First-principles data

r2SCAN shifted to the HSE06 gap run on rhombohedral Al3F12K2Rb in R-3m finished: static index of refraction (electronic only) = 1.37, high-frequency dielectric constant = 1.89, refractive index n (λ = 589 nm) = 1.38, static electronic birefringence = 0.002, birefringence Δn at 589 nm = 0.002, V-number = 130
r2SCAN + SOC run on orthorhombic Cd4Se3Te in Pmm2, conduction electrons finished: S (300 K, doping 1e+18 cm⁻³) = -197 uV/K, S (300 K, doping 1e+19 cm⁻³) = -65 uV/K
r2SCAN+rVV10 run on monoclinic MnS4Si in C2/m finished: average on-site plus induced spin moment μs per Mn = 3 μ_B
HSE06 on a learned potential's paths run on BiZn2O2(PO4) in Pnma, Zn migration by the vacancy mechanism, charge: 2, path: the easiest finished: diffusion energy barrier = 1.13 eV
r2SCAN with HSE06 band edges run on triclinic Hf3O8Zr in P1, Hf-on-Zr antisite (Hf_Zr), optimal growth conditions for forming the defect (remark: further charges may be stable; Its formation energy is below zero at every Fermi level, so either the crystal takes up this defect in bulk, or a competing phase that would limit it isn't listed) finished: defect formation energy of the 0 charge state for EF at the valence band edge = -0.17 eV
MS1 run on rhombohedral Ag3As2Na3 in R-3m finished: hole conductivity effective mass (directional harmonic mean) = 0.243 m₀
r2SCAN+rVV10 run on orthorhombic As2InK3 in Ibam finished: mean atoms-in-molecules (AIM) charge on K = 0.75 e, mean atoms-in-molecules (AIM) charge on In = 0.63 e, mean atoms-in-molecules (AIM) charge on As = -1.44 e
r2SCAN run on monoclinic Pd3SbZn in P2_1/m finished: abs(CQ) for Sb = 136 MHz, highest ν_NQR(Sb) = 37.9 MHz